Calculated properties

Q: What does r²SCAN+rVV10 give for a La₂Si₂O₇ (011)/BeSe (100) junction?
A: The work per unit area to separate the interface into two free surfaces is 1.62 J/m², the minimum atom–atom distance between film and substrate is 1.52 angstrom and the interface dipole Δ is -3.64 eV.

Q: What does r²SCAN+rVV10 give for Fe (110)/calcite-structured MgCO₃ (101̄4) (remark: this method failed a lab check: a work of adhesion's change between two substrates)?
A: The reversible work per unit area to separate the interface into two free surfaces is 0.660 J/m², the work of adhesion (capped at twice the metal surface energy) is 0.658 J/m² and the contact angle (CA) is 140 °.

Q: What does r²SCAN+rVV10 give for an IrO₂ (100)/SiC₂N₄ (110) junction (remark: this method failed a lab check: work of separation)?
A: The work per unit area to separate the interface into two free surfaces is 1.06 J/m².

Task: estimate the r²SCAN+rVV10 result for a Bi₂GeO₅ (100)/BaSrTi₂O₆ (110) [perovskite (100)] junction.
Answer: work per unit area to separate the interface into two free surfaces 1.71 J/m², minimum atom–atom distance between film and substrate 1.94 angstrom and interface dipole Δ 0.51 eV

Q: What does r²SCAN+rVV10 give for an YScO₃ (110)/Sb₂TeSe₂ (0001) junction?
A: The work per unit area to separate the interface into two free surfaces is 0.353 J/m² and the minimum atom–atom distance between film and substrate is 3.11 angstrom.

Q: What does r²SCAN+rVV10 give for a SnO (001)/Li₂CN₂ (101) junction?
A: The work per unit area to separate the interface into two free surfaces is 0.219 J/m², the minimum atom–atom distance between film and substrate is 3.12 angstrom and the interface dipole Δ is 0.141 eV.

Task: estimate the r²SCAN+rVV10 result for P63/mmc Co(0001) on Fm-3m Pd(111).
Answer: work per unit area to separate the interface into two free surfaces 4.34 J/m², minimum atom–atom distance between film and substrate 2.41 angstrom and contact potential across the interface -0.06 eV

Task: estimate the r²SCAN+rVV10 result for a Pt (111)/hexagonal MoS₂ (0001) junction (remark: this method failed a lab check: work of separation).
Answer: work per unit area to separate the interface into two free surfaces 1.04 J/m²